DFT results

We ran DFT-r2SCAN on BiSc$_4$S$_2$ (Cmcm) and found that its bulk modulus B$_0$ is 88 GPa.
We ran r2SCAN+rVV10 on GaTeS$_3$ (P2$_1$/c) and found that its bulk modulus B$_0$ is 22 GPa.